Compound & Space group & Theory & Result \\
\hline
YZn3Al2 & P6/mmm & LDA & unit cell volume (Z = 1) 99.14 Å³ \\
Li8SnGeO8 & Amm2 & rigid-ion Morse (force field) & volume of the unit cell 367.8 Å³; number of formula units Z 2; volume per atom 10.22 Å³ \\
Ti5Mo3C2N2 & C2 & PBEsol & volume of the unit cell (Z = 2) 297.8 Å³ \\
SbBrO2F6 & P2/c & r2SCAN+rVV10 & unit cell volume (20 atoms) 290.6 Å³ \\
ordered Sn0.25Ge0.125Si0.625 & Ima2 & PET-MAD-S 1.6 (machine-learned potential) & volume of the unit cell 765.9 Å³; number of atoms in the cell 32 \\
Ti2AlC & R-3m & OFR2 & volume of the conventional unit cell (hexagonal axes, Z = 3) 165.5 Å³ \\
Ca3MnO4 & Pm-3m & PBEsol & volume of the conventional unit cell (8 atoms) 102.5 Å³ \\
NaAgLiSb & P63mc & WC & volume of the unit cell (Z = 2) 173.0 Å³ \\